Compound & Symmetry & Theory & Hole-band spin splitting [meV] & VB spin-splitting coefficient α [eV Å] & Magnitude of the conduction-band spin splitting [meV] & Spin-splitting strength α in the conduction band [eV Å] \\
\hline
Cs3(HSeO4)(SeO4) & P21/m & r²SCAN with spin–orbit coupling & 0.00 & 0.00 & 0.00 & 0.00 \\
rubidium bismuth protactinium oxide Rb4BiPa3O12 & Im-3m, no. 229 & r²SCAN with spin–orbit coupling & 0.00 & 0.00 & 0.00 & 0.00 \\
AgIn(SeO4)2 & C2/m & r²SCAN with spin–orbit coupling & 0.00 & 0.00 & 0.00 & 0.00 \\
tetragonal LaVO4 & I41/amd, no. 141 & r²SCAN with spin–orbit coupling & 0.00 & 0.00 & 0.00 & 0.00 \\
Tl2Ta2(HP5O16)(PO4)2 & P21/m, no. 11 & r²SCAN with spin–orbit coupling & 0.00 & 0.00 & 0.00 & 0.00 \\